iodine monochloride [P2_1/c] | HSE06+D3(BJ) | unit cell volume: 531.6 Å³ | number of atoms in the cell: 16 | volume per atom: 33.22 Å³
Al2V3O6 [Fddd] | r2SCAN+U | unit cell volume (Z = 8): 857.1 Å³ | volume per atom: 9.740 Å³
YZnPO [R-3m] | DFT (r2SCAN) | unit cell volume (hexagonal axes, Z = 6): 394.1 Å³ | volume per atom: 16.42 Å³
Ge4SSe2Te [C2/m] | DFT (r2SCAN) | unit cell volume: 362.5 Å³ | number of formula units Z: 2
Rb3Tl3CdBr8 [R-3m] | r2SCAN+rVV10 | unit cell volume (hexagonal axes, Z = 3): 1767 Å³
indium arsenide [Immm] | DFT-PBE | unit cell volume (4 atoms): 95.21 Å³
ZrZnCu [P-6m2] | r2SCAN+rVV10 | unit cell volume (Z = 1): 46.95 Å³ | volume per atom: 15.65 Å³
layered lithium chromium oxide | DFT-PBE | unit cell volume (hexagonal axes, 12 atoms): 105.7 Å³
CaCu2Ga [P6_3/mmc] | DFT (r2SCAN) | unit cell volume (8 atoms): 150.6 Å³
AgHgSI [P212121] | hybrid DFT (HSE06) | unit cell volume (16 atoms): 500.1 Å³ | volume per atom: 31.26 Å³
HfZrTi2N4 [I4/mmm] | DFT-PBEsol | unit cell volume: 169.4 Å³ | number of formula units Z: 2
Zr3TiN5 [Cmcm] | DFT (r2SCAN) | unit cell volume (Z = 4): 417.6 Å³